Calculated properties

According to r2SCAN, LuY₂Au₆ in I4/mmm has a r.m.s. velocity on the Fermi surface of 7.25 10⁵ m/s, an a-axis plasma energy ħω_p of 4.70 eV, an ω_p,b of 4.70 eV and an intraband plasma frequency for c-axis polarisation of 4.84 eV.
According to MACE-MPA-0 (machine-learned potential), Co₃PtN in Pm-3m has an atomic volume of 10.6 Å³/atom.
According to r2SCAN, AuRhSe₄ in C2/m has a free-carrier plasma frequency of 1.03 eV, a root mean square (RMS) electron velocity on the Fermi surface of 3.13 ×10⁵ m/s, a ρλ of 163 ×10⁻¹⁶ Ω m², a minimum plasma frequency of 0.60 eV, an ω_p,max of 1.25 eV and a ρλ along the most favorable axis of 114 ×10⁻¹⁶ Ω m².
At the r2SCAN + SOC level, VCoRuRh in Pmmm shows a magnetocrystalline anisotropy energy per unit volume of 0.33 MJ/m³ and a MCA energy of 0.10 meV per magnetic atom.